Simulation summary

Calculations on Rb₃SbO₄ (space group No. 121) with r2SCAN+rVV10 yield an E_above_hull of 61 meV per atom, an E_coh of 3.77 eV/atom, a density of 3.80 g/cc and a SOC-corrected formation energy of -1.677 eV/atom. With r2SCAN+U, we obtain for Cs2RbUF8 (space group I-4m2) an E_above_hull of 10 meV per atom and a density of 4.84 g/cc. Calculations on Na₃RuH₇ (space group No. 136) with r2SCAN meta-GGA yield an E_above_hull of 0.0 meV per atom, an E_coh of 2.69 eV/atom and a density of 2.50 g/cc. With r2SCAN meta-GGA, we obtain for YZnAsO (space group No. 166) an E_above_hull of 10 meV per atom, an E_coh of 4.85 eV/atom and a density of 5.85 g/cc. With r2SCAN+rVV10, we obtain for Rb₃Pb₂US₆ (space group No. 12) an E_above_hull of 0.0 meV per atom, an E_coh of 4.11 eV/atom, a density of 5.28 g/cc and a SOC-corrected formation energy of -1.307 eV/atom. Calculations on K₂HfS₃ (space group No. 63) with r2SCAN+rVV10 yield an E_above_hull of 20 meV per atom, an E_coh of 4.68 eV/atom, a density of 3.49 g/cc and a SOC-corrected formation energy of -1.715 eV/atom. With r2SCAN meta-GGA, we obtain for Cu₃MgV₄O₁₄ (space group No. 1) an E_above_hull of 4 meV per atom, an E_coh of 5.37 eV/atom and a density of 3.64 g/cc. With r2SCAN+rVV10, we obtain for C10H16Cl4N6Pd (space group P-1) an E_above_hull of 160 meV per atom, an E_coh of 4.43 eV/atom and a density of 1.98 g/cc. Calculations on Bi₃FeO₇ (space group No. 4) with r2SCAN+U yield an E_above_hull of 63 meV per atom, a density of 8.61 g/cc and a SOC-corrected formation energy of -1.169 eV/atom. With r2SCAN+rVV10, we obtain for Tl3Ho2TmSe6 (space group C2/m) (remark: 4f levels left out) an E_above_hull of 0.0 meV per atom, a density of 7.84 g/cc and a SOC-corrected formation energy of -1.568 eV/atom. With r2SCAN+rVV10, we obtain for Cs₂MnAlS₄ (space group No. 70) an E_above_hull of 58 meV per atom, an E_coh of 3.97 eV/atom and a density of 3.32 g/cc. Calculations on C₁₆H₂₀N₁₀O₈Zn (space group No. 2) with r2SCAN+rVV10 yield an E_above_hull of 223 meV per atom, an E_coh of 4.75 eV/atom and a density of 1.58 g/cc. Calculations on Cs₄Sn₂Te₇ (space group No. 15) with r2SCAN+rVV10 yield an E_above_hull of 6 meV per atom, an E_coh of 2.94 eV/atom, a density of 4.66 g/cc and a SOC-corrected formation energy of -0.819 eV/atom. Experiment gives Cs4Sn2Te7 (monoclinic) a density of 4.64 g/cm³ (calculated from lattice parameters, X-ray). With r2SCAN+rVV10, we obtain for ThHTeBr (space group No. 160) an E_above_hull of 0.0 meV per atom, an E_coh of 4.57 eV/atom, a density of 6.94 g/cc and a SOC-corrected formation energy of -1.398 eV/atom. Calculations on BaSrMnO₄ (space group No. 107) with r2SCAN+U yield an E_above_hull of 42 meV per atom and a density of 5.92 g/cc. With r2SCAN+rVV10, we obtain for C₁₀H₇N₅O₂ (space group No. 9) an E_above_hull of 393 meV per atom, an E_coh of 5.10 eV/atom and a density of 1.57 g/cc. Calculations on Na₂GaRhO₄ (space group No. 10) with r2SCAN meta-GGA yield an E_above_hull of 2 meV per atom, an E_coh of 4.43 eV/atom and a density of 5.59 g/cc. With r2SCAN meta-GGA, we obtain for cubic potassium chlorate(VII) (space group No. 216) an E_above_hull of 86 meV per atom, an E_coh of 2.93 eV/atom and a density of 2.22 g/cc. When it is measured, the density is 2.177 g/cm³ (cubic, 613 K, X-ray density, X-ray powder diffraction). Calculations on PbAcO₂I (space group No. 11) with r2SCAN+rVV10 yield an E_above_hull of 47 meV per atom, an E_coh of 5.15 eV/atom, a density of 7.31 g/cc and a SOC-corrected formation energy of -2.271 eV/atom. With r2SCAN+rVV10, we obtain for BiSbCl (space group C2/m) an E_above_hull of 27 meV per atom, an E_coh of 2.74 eV/atom, a density of 6.78 g/cc and a SOC-corrected formation energy of -0.485 eV/atom. Calculations on NpBr₂Cl₃ (space group No. 44) with r2SCAN+rVV10 yield an E_above_hull of 138 meV per atom, an E_coh of 3.53 eV/atom, a density of 3.55 g/cc and a SOC-corrected formation energy of -1.579 eV/atom. With r2SCAN meta-GGA, we obtain for Li2Nb4O11 (space group C2/c) an E_above_hull of 47 meV per atom, an E_coh of 6.33 eV/atom and a density of 4.54 g/cc. Calculations on BaPr₂FeS₅ (space group No. 140) with r2SCAN meta-GGA (remark: 4f levels left out) yield an E_above_hull of 11 meV per atom, a density of 4.95 g/cc and a total magnetization excluding 4f moments of 0.00 μB per formula unit. With r2SCAN+rVV10, we obtain for C₁₆H₁₅NO₂ (space group No. 2) an E_above_hull of 187 meV per atom, an E_coh of 5.09 eV/atom and a density of 1.34 g/cc. Calculations on BiGaTeO₆ (space group No. 163) with r2SCAN meta-GGA yield an E_above_hull of 0.0 meV per atom, an E_coh of 4.20 eV/atom, a density of 7.21 g/cc and a SOC-corrected formation energy of -1.418 eV/atom. Calculations on potassium hexafluoroiodate(V) (KIF₆) (space group No. 148) with r2SCAN meta-GGA yield an E_above_hull of 29 meV per atom, an E_coh of 2.94 eV/atom, a density of 3.72 g/cc and a SOC-corrected formation energy of -2.004 eV/atom. Calculations on Tl₂CuMnBr₅ (space group No. 36) with r2SCAN+U+rVV10 yield an E_above_hull of 24 meV per atom, a density of 6.03 g/cc and a SOC-corrected formation energy of -0.874 eV/atom. Calculations on CeSeSI₂ (space group No. 12) with r2SCAN+rVV10 yield an E_above_hull of 50 meV per atom, an E_coh of 3.86 eV/atom, a density of 4.73 g/cc and a SOC-corrected formation energy of -1.254 eV/atom. With r2SCAN+U, we obtain for Fe2Cr3O12 (space group P21/c) an E_above_hull of 0.0 meV per atom and a density of 3.13 g/cc. With r2SCAN meta-GGA, we obtain for K4HgNp3O12 (space group Im-3m) an E_above_hull of 7 meV per atom, an E_coh of 5.13 eV/atom, a density of 6.71 g/cc and a SOC-corrected formation energy of -2.612 eV/atom. With r2SCAN+U, we obtain for RbLuCoO₃ (space group No. 63) an E_above_hull of 68 meV per atom and a density of 6.16 g/cc. Calculations on AgVF₆ (space group No. 132) with r2SCAN meta-GGA yield an E_above_hull of 7 meV per atom, an E_coh of 4.15 eV/atom and a density of 4.32 g/cc.